Calculated properties

According to r²SCAN+rVV10 with HSE06 band edges, a P substitutional on S in Ba2 S4 Ti1 (Pnma, orthorhombic) (4c position, (x, y, z) = (0.19, 0.25, 0.4), growth chemical potentials minimizing the defect's E_form) has a defect formation energy at the valence band maximum (q = +3) of -1.21 eV, a defect formation energy at the valence band maximum (q = +2) of -0.47 eV, a defect formation energy at the valence band maximum (q = +1) of 0.56 eV, a defect formation energy at the valence band maximum (q = 0) of 2.10 eV and a defect formation energy at the valence band maximum (q = -1) of 3.26 eV.
According to HSE06, H5 Rh1 Sr2 (I4mm, tetragonal) has a calculated smallest direct gap of 1.239 eV.
At the r2SCAN level, Ca2 Cs3 O6 Pu1 (C2/m, monoclinic) shows a spontaneous magnetization of 0.16 T.
At the r²SCAN+rVV10 level, Cr1 Cs1 P2 Se7 (C2, monoclinic) shows an energy above the convex hull of 0.0 meV per atom, a cohesive energy (E_coh) of 3.32 eV atom⁻¹ and a calculated density of 4.23 g/cm3.
At the r2SCAN level, Mg1 N3 O9 (Cc, monoclinic) shows a N-2p N(E_F) per eV per N atom of 0.002 and an O-2p N(E_F) per eV per O atom of 0.65.
According to r2SCAN, Ni1 Pd4 Ru4 (I4/mmm, tetragonal) (remark: doubtful: two programs disagree under PBEsol) has an extinction coefficient κ (λ = 589 nm) of 5.810.
According to r²SCAN+SOC, positive charge carriers (holes) in calcium-ferrite-type CaGa2O4 has a thermoelectric power (TEP) at 300 K with doping of 1e+18 per cubic centimetre of 762 uV/K, a thermoelectric power (TEP) at 300 K with doping of 1e+19 per cubic centimetre of 564 uV/K, a thermoelectric power (TEP) at 300 K with doping of 1e+20 per cubic centimetre of 366 uV/K and a thermoelectric power (TEP) at 300 K with doping of 1e+21 per cubic centimetre of 171 uV/K.
At the r2SCAN level, orthorhombic perovskite BaHfS3 shows an effective electron mass in the b direction of 0.25 m_0, an a-axis electron effective mass of 0.51 m_0 and a c-axis electron effective mass of 0.57 m_0.
At the r2SCAN level, Sr3LaV3O12 (Cm) shows an atomic volume of 14 Å³ per atom.
According to HSE06, As1 Cr1 S3 (Pnma, orthorhombic) has a calculated band gap of 1.8 eV.
At the r2SCAN level, a (10-11) slab of Al2 Ge2 Y1 (P-3m1, trigonal) shows an electron work function of 3.5 eV.
At the r2SCAN level, Ag2 Au2 Pd5 (P-1, triclinic) shows an imaginary part of the interband dielectric function at 3 eV of 11 and an imaginary part of the interband dielectric function at 5 eV of 5.0.
At the r²SCAN+U+rVV10 level, Br6 In1 Ni1 Rb1 (P312, trigonal) shows a μ_Ni of 1.65 μ_B and a μ_Br of 0.04 μ_B.
At the r2SCAN level, RbCdB3O6 (C2/c) shows a compression modulus of 45 GPa.
According to r2SCAN, C3 Lu2 N6 (R-3c, rhombohedral) (keeping the Sc2C3N6 lattice) has a lowest optical-branch frequency at the BZ center (negative for an imaginary mode) of -42.57 cm-1.
According to r2SCAN, Ca1 Cs2 H4 (I4/mmm, tetragonal) (temperature: 300 K) has an upper cut-off frequency enclosing 50% of the integrated spectral thermal conductivity κ(ω) of 36 cm-1 and an upper cut-off frequency enclosing 90% of the integrated spectral thermal conductivity κ(ω) of 160 cm-1.
At the r2SCAN level, Ba2 Pd1 Pt2 (C2/c, monoclinic) shows an unscreened free-electron (Drude) plasma energy of 1.94 eV, a minimum unscreened ħω_p over polarizations of 1.44 eV, a ħω of the lowest plasmon of 23.13 eV, a percentage of solar radiation absorbed by an opaque slab of 53 %, a luminous transmittance of a 10 nm thick film of 32 % and a width of the hyperbolic region of 0.00 eV.
According to PBEsol, Ir2 Mg3 Rh1 Si3 (P-62m, hexagonal) has a compression modulus of 150 GPa.
According to HSE06+SOC, electrons in the conduction band of K1 Mo3 S3 (P6_3/m, hexagonal) has a maximum power factor divided by relaxation time at 600 K of 5.2 ×10¹⁰ W/(m K² s) and a maximum power factor divided by relaxation time at 900 K of 8.3 ×10¹⁰ W/(m K² s).
At the r²SCAN+rVV10 level, P2 S7 Sc1 Tl2 (C2, monoclinic) shows an energy above the convex hull of 0.0 meV per atom, a cohesive energy (E_coh) of 3.94 eV atom⁻¹, a calculated density of 4.26 g/cm3 and a ΔE_f with SOC of -0.788 eV atom⁻¹.
According to r2SCAN, Cu1 S3 Sc1 Sn1 (P2_1/m, monoclinic) has an enthalpy of formation of -1.1 eV atom⁻¹.
At the HSE06 level, a (103) slab of Cu2 O5 S2 Sc2 Sr3 (I4/mmm, tetragonal) (terminated by half a plane of Sr over S, from the bulk band edges) shows an E_vac − E_CBM of 1.1 eV.
According to r2SCAN, CaAu2Sb (Fm-3m) has an imaginary part of the interband dielectric function at 3 eV of 9.7 and an imaginary part of the interband dielectric function at 5 eV of 7.4.
According to r²SCAN+SOC, electrons in RbReO4 (I41/a) has a thermoelectric power (TEP) at 300 K with doping of 1e+18 per cubic centimetre of -637 uV/K, a thermoelectric power (TEP) at 300 K with doping of 1e+19 per cubic centimetre of -439 uV/K, a thermoelectric power (TEP) at 300 K with doping of 1e+20 per cubic centimetre of -247 uV/K and a thermoelectric power (TEP) at 300 K with doping of 1e+21 per cubic centimetre of -95 uV/K.